Compound  Symmetry  Theory  Volume per atom [Å3/atom]
BaSc<sub>2</sub>Ag<sub>3</sub> intermetallic  P4/mmm  mBEEF  24
cobalt manganese oxide Co<sub>3</sub>Mn<sub>4</sub>O<sub>14</sub>  Cc  r2SCAN+U+rVV10  11